Computed values

rock salt LaTe (Fm-3m, cubic) by r2SCAN+rVV10 -> plasma energy ħω_p 5.08 eV, Fermi-surface rms average of vF 6.81 ×10⁵ m/s, ρ0λ product 14.0 ×10⁻¹⁶ Ω m²